{"formula": "diamond (C)", "xc": "RPBE", "unit-cell volume (8 atoms) [Å³]": 46.70, "volume per atom [Å³]": 5.837}